First-principles data

YRhSb in Pnma, #62
functional: r2SCAN
remark: metallic, and in good metals electrons carry most of the heat
K/G: 2.63
longitudinal speed of sound: 4.70 km s⁻¹
transverse elastic wave velocity v_t: 2.36 km s⁻¹
Debye velocity: 2.65 km s⁻¹
Debye temperature T_D: 285 K
theoretical minimum κ_L: 0.68 W m-1 K-1

CaEu2YbAs2O in Immm, #71
functional: r2SCAN
saturation magnetization: 0.99 T
degree of spin polarisation at the Fermi energy: 94 %

Bi3W2SbO12 in P1, #1, p-type carriers
functional: HSE06 with spin–orbit coupling
S at carrier concentration 1e+18 cm⁻³ and T = 900 K: 741 μV K⁻¹
S at carrier concentration 1e+19 cm⁻³ and T = 900 K: 542 μV K⁻¹
S at carrier concentration 1e+20 cm⁻³ and T = 900 K: 343 μV K⁻¹
S at carrier concentration 1e+21 cm⁻³ and T = 900 K: 140 μV K⁻¹

ordered Rb0.75Na0.25Pb in Cmcm, #63
functional: r2SCAN
theoretical E_g^dir: 0.78 eV
theoretical E_g (with SOC): 0.58 eV

Pt(100)/K2MgH4(001) stack
functional: r²SCAN+rVV10 with HSE06 band edges
remark: this method failed a lab check: a barrier's change between two metals on one substrate
Φ_Bn: 0.883 eV
Φ_Bp: 3.72 eV

KScP2S6 in Fdd2, #43
functional: r²SCAN+rVV10
formation energy from the elements: -1.04 eV atom⁻¹

Fr2CsH3 in Cmcm, #63
functional: r2SCAN
mass per unit volume: 5.15 g/cm^3
ΔE vs. competing phases: 27 meV/atom

Rb2TeI4Br2 in C2/m, #12
functional: r²SCAN+rVV10
conduction-band effective mass along b: 0.27 m_0
electron effective mass m_e* at 17° from the (001) normal: 0.46 m_0
effective electron mass at 17° to the a direction: 0.59 m_0

LaMg4Zn8 in I4/mmm, #139
functional: r2SCAN
5d-projected local density of states at the Fermi level per eV per lanthanum atom: 0.65
4f-projected local density of states at the Fermi level per eV per lanthanum atom: 0.091
3d-projected local density of states at the Fermi level per eV per zinc atom: 0.005

MgIr2Pb2 in Pmmn, #59, on the lattice of MgIr2Sn2
functional: rev-vdW-DF2
DOS within ~0.2 eV of E_F: 0.424 states/eV per atom

MnAu2Al in P63/mmc, neutral O interstitial, 32-atom cell
functional: SOGGA
DOS within ~0.4 eV of E_F: 0.344 states/eV per atom
spin polarisation near the Fermi level: -8.45 %
maximum local spin moment: 4.009 μ_B

Nb3AsTe3 in P63/m, #176
functional: PBEsol with spin–orbit coupling
median phonon energy weighted by contribution to the resistivity at 77 K: 13 meV

In2NP in P3m1, #156, at 0.5 GPa
functional: PBEsol
remark: without LO-TO splitting
top zone-centre optical mode: 526 cm⁻¹

BaIn2PbO6 in R-3, #148
functional: HISS
lowest Γ-point phonon frequency excluding acoustic modes (imaginary reported as negative): 71.76 cm⁻¹

AgBi6O4(AsO4)4 in P-1, #2
functional: HSE06
largest magnitude of the magnetisation integrated over one Ag-centred atomic sphere: 0.52 μ_B

BaAg2SiTe3Se in Cm, #8
functional: r²SCAN+rVV10
remark: without LO-TO splitting
top zone-centre optical mode: 400 cm⁻¹